Computed values

Fm-3m ThN(111) on R3m NiS(11-20)
functional: r2SCAN+rVV10
work of separation (WoS): 3.79 J m⁻²
shortest nearest-neighbour distance across the interface: 2.71 angstrom
ΔΦ (ThN relative to NiS): -1.95 eV

Li (100)/Ti₃Ge (110)
functional: r2SCAN+rVV10
work of separation (WoS): 1.66 J m⁻²
shortest nearest-neighbour distance across the interface: 2.47 angstrom
ΔΦ (Li relative to Ti₃Ge): -0.723 eV

Pm-3m Fe4N(100) on Pm-3m Po(100)
functional: r2SCAN+rVV10
work of separation (WoS): 2.35 J m⁻²
shortest nearest-neighbour distance across the interface: 2.61 angstrom
ΔΦ (Fe₄N relative to Po): -0.19 eV

AlInP₂ (100) [zincblende (110)]/BaMg₂As₂ (0001)
functional: r2SCAN+rVV10
work of separation (WoS): 0.926 J m⁻²
shortest nearest-neighbour distance across the interface: 2.46 angstrom
interface dipole: 1.23 eV